{"compound": "La-Ni-In compound LaNi2In3", "space_group": "P6/mmm", "method": "r2SCAN", "lanthanum 5d occupation number per atom": 2.2, "La 5d-band center vs. EF (occupied states) [eV]": -2.28, "lanthanum 4f occupation number per atom": 0.2, "La 4f-band center vs. EF (occupied states) [eV]": -1.62, "nickel 3d occupation number per atom": 8.9, "Ni 3d-band center vs. EF (occupied states) [eV]": -1.69}
{"compound": "La5YGa6", "space_group": "Cmmm", "method": "r2SCAN", "gallium 4s occupation number per atom": 1.2, "Ga 4s-band center vs. EF (occupied states) [eV]": -5.95, "gallium 4p occupation number per atom": 1.9, "Ga 4p-band center vs. EF (occupied states) [eV]": -1.54}
{"compound": "La4GeAsN", "space_group": "Cmcm", "method": "r2SCAN+rVV10", "nitrogen 2p occupation number per atom": 3.8, "N 2p-band center vs. EF (occupied states) [eV]": -3.34}
{"compound": "Ba-Zn-Sn compound BaZn4Sn12", "space_group": "Im-3", "method": "r2SCAN", "barium 5p occupation number per atom": 6.0, "Ba 5p-band center vs. EF (occupied states) [eV]": -14.10, "zinc 3d occupation number per atom": 9.9, "Zn 3d-band center vs. EF (occupied states) [eV]": -7.71, "tin 5s occupation number per atom": 1.6, "Sn 5s-band center vs. EF (occupied states) [eV]": -6.98}
{"compound": "K2LiCaI5", "space_group": "Cmc21", "method": "r2SCAN+rVV10", "potassium 3p occupation number per atom": 6.0, "centre of gravity of the occupied K 3p states with respect to the top of the valence band [eV]": -12.68, "iodine 5p occupation number per atom": 5.7, "centre of gravity of the occupied I 5p states with respect to the top of the valence band [eV]": -1.16}
{"compound": "La-Cu compound La5Cu6", "space_group": "Cmmm", "method": "r2SCAN", "lanthanum 5d occupation number per atom": 2.3, "La 5d-band center vs. EF (occupied states) [eV]": -1.75, "lanthanum 4f occupation number per atom": 0.1, "La 4f-band center vs. EF (occupied states) [eV]": -1.58, "copper 3d occupation number per atom": 9.7, "Cu 3d-band center vs. EF (occupied states) [eV]": -3.24}
{"compound": "MnIn2TeO8", "space_group": "Cmmm", "method": "r2SCAN+U", "tellurium 5s occupation number per atom": 0.7, "centre of gravity of the occupied Te 5s states with respect to the top of the valence band [eV]": -9.89, "tellurium 5p occupation number per atom": 1.2, "centre of gravity of the occupied Te 5p states with respect to the top of the valence band [eV]": -5.80, "oxygen 2p occupation number per atom": 4.9, "centre of gravity of the occupied O 2p states with respect to the top of the valence band [eV]": -2.65}
{"compound": "Mg-Fe-Rh compound MgFe5Rh6", "space_group": "Immm", "method": "r2SCAN", "iron 3d occupation number per atom": 6.4, "Fe 3d-band center vs. EF (occupied states) [eV]": -4.13, "rhodium 4d occupation number per atom": 8.5, "Rh 4d-band center vs. EF (occupied states) [eV]": -3.17}
{"compound": "Ni2Mn3Cr(PO4)6", "space_group": "P1", "method": "r2SCAN+U", "nickel 3d occupation number per atom": 8.2, "centre of gravity of the occupied Ni 3d states with respect to the top of the valence band [eV]": -3.70, "manganese 3d occupation number per atom": 4.8, "centre of gravity of the occupied Mn 3d states with respect to the top of the valence band [eV]": -4.82, "chromium 3d occupation number per atom": 4.0, "centre of gravity of the occupied Cr 3d states with respect to the top of the valence band [eV]": -2.49}
{"compound": "scandium hafnium titanium phosphide (ScHf2TiP4)", "space_group": "P2/m", "method": "r2SCAN", "scandium 3d occupation number per atom": 2.0, "Sc 3d-band center vs. EF (occupied states) [eV]": -3.47, "hafnium 5d occupation number per atom": 3.1, "titanium 3d occupation number per atom": 2.9, "Ti 3d-band center vs. EF (occupied states) [eV]": -2.68, "phosphorus 3p occupation number per atom": 3.9}
{"compound": "YScAgAu", "space_group": "F-43m", "method": "r2SCAN", "yttrium 4d occupation number per atom": 2.3, "Y 4d-band center vs. EF (occupied states) [eV]": -2.41, "scandium 3d occupation number per atom": 1.8, "Sc 3d-band center vs. EF (occupied states) [eV]": -1.90, "silver 4d occupation number per atom": 9.7, "Ag 4d-band center vs. EF (occupied states) [eV]": -5.35}
{"compound": "BaPtGe2Si", "space_group": "I4mm", "method": "r2SCAN", "germanium 4p occupation number per atom": 2.9, "Ge 4p-band center vs. EF (occupied states) [eV]": -3.39, "silicon 3p occupation number per atom": 2.9, "Si 3p-band center vs. EF (occupied states) [eV]": -3.38}